Calculated properties

ZrHfCa₂O₆ [P2₁/c] by r2SCAN => quadrupole coupling size (Hf) 455 MHz, highest NQR line (Hf) 94.6 MHz, field gradient Vzz (Zr) 2.38 ×10²¹ V/m², field gradient's asymmetry (Zr) 0.48, quadrupole coupling size (Zr) 10.1 MHz, highest NQR line (Zr) 2.92 MHz